At the TASK level, Ba2Mg2TiP4 (space group P42/mcm) shows a calculated difference between the minimum direct gap and the fundamental gap with the TASK functional of 0.52 eV. According to TASK, LiHf2ZrRu2Ir3Al2Si (space group Imm2) has a calculated difference between the minimum direct gap and the fundamental gap with the TASK functional of 0.07 eV.